Computed values

Task: estimate the PBEsol+DMFT result for ScZrIrCo (No. 216).
Answer: electronic specific heat coefficient 14.660 mJ/(mol K²)

Q: What does PBEsol+DMFT give for Mg2Fe2Ge2N (C2/m)?
A: The electronic specific heat coefficient is 10.339 mJ/(mol K²).

Q: What does PBEsol+DMFT give for the L21 TiFe$_{2}$Ga (110) surface (8.1 Å film)?
A: The electronic specific heat coefficient is 35.472 mJ/(mol K²).

Task: estimate the PBEsol+DMFT result for the TaV$_{2}$N (010) surface (No. 12) (4.4 Å film).
Answer: electronic specific heat coefficient 13.516 mJ/(mol K²)

Q: What does PBEsol+DMFT give for Mo3Rh2Co (P-6m2) (at 4 GPa)?
A: The electronic specific heat coefficient is 20.862 mJ/(mol K²).

Q: What does PBEsol+DMFT give for VAgGa (No. 129)?
A: The electronic specific heat coefficient is 4.368 mJ/(mol K²).

Task: estimate the PBEsol+DMFT result for Pd$_{2}$Ni$_{2}$In$_{2}$BiSb (No. 6).
Answer: electronic specific heat coefficient 11.896 mJ/(mol K²)

Q: What does PBEsol+DMFT give for the ScZrTi$_{2}$P$_{2}$ (100) surface (No. 107) (3.7 Å film)?
A: The electronic specific heat coefficient is 30.198 mJ/(mol K²).

Task: estimate the PBEsol+DMFT result for Ti$_{5}$C$_{4}$O (No. 71).
Answer: electronic specific heat coefficient 7.25 mJ/(mol K²)

Q: What does PBEsol+DMFT give for FeSnPb (No. 46)?
A: The electronic specific heat coefficient is 63.51 mJ/(mol K²).

Q: What does PBEsol+DMFT give for the (001) surface of Ti2NbPt3 (Imma) (11.8 Å film)?
A: The electronic specific heat coefficient is 17.790 mJ/(mol K²).

Q: What does PBEsol+DMFT give for the Heusler NbCo$_{2}$Al (110) surface (4.2 Å film)?
A: The electronic specific heat coefficient is 12.736 mJ/(mol K²).

Q: What does PBEsol+DMFT give for Cu$_{2}$CoS$_{3}$ (No. 59) (+1% uniaxial strain along [001])?
A: The electronic specific heat coefficient is 7.194 mJ/(mol K²).

Task: estimate the PBEsol+DMFT result for V$_{5}$S$_{4}$ (No. 87) (+1% uniaxial strain along [001]).
Answer: electronic specific heat coefficient 19.620 mJ/(mol K²)

Q: What does PBEsol+DMFT give for the Hf$_{2}$MnRh (110) surface (No. 123) (8.9 Å film)?
A: The electronic specific heat coefficient is 45.68 mJ/(mol K²).

Task: estimate the PBEsol+DMFT result for RuPd3Co2 (P3m1).
Answer: electronic specific heat coefficient 86.88 mJ/(mol K²)

Task: estimate the PBEsol+DMFT result for V$_{3}$IrGeSi$_{3}$ (No. 146).
Answer: electronic specific heat coefficient 16.048 mJ/(mol K²)

Q: What does PBEsol+DMFT give for SrRhGa (No. 129) (+1.5% biaxial strain in the (001) plane, other dimensions held)?
A: The electronic specific heat coefficient is 1.902 mJ/(mol K²).

Task: estimate the PBEsol+DMFT result for HfTiNb2Co2Si4 (Cm).
Answer: electronic specific heat coefficient 15.76 mJ/(mol K²)

Q: What does PBEsol+DMFT give for V$_{2}$Co$_{3}$Pt (No. 5)?
A: The electronic specific heat coefficient is 35.328 mJ/(mol K²).

Q: What does PBEsol+DMFT give for Ba$_{2}$NiSbO$_{6}$ (No. 225)?
A: The electronic specific heat coefficient is 11.56 mJ/(mol K²).

Q: What does PBEsol+DMFT give for W$_{2}$VSnS$_{8}$ (No. 44) (-1.5% biaxial strain in the (010) plane)?
A: The electronic specific heat coefficient is 35.16 mJ/(mol K²).

Q: What does PBEsol+DMFT give for the NiAl$_{6}$ (11$\bar{2}$0) surface (No. 148) (11.0 Å film)?
A: The electronic specific heat coefficient is 6.804 mJ/(mol K²).

Q: What does PBEsol+DMFT give for PtNiSi (P4/nmm)?
A: The electronic specific heat coefficient is 0.801 mJ/(mol K²).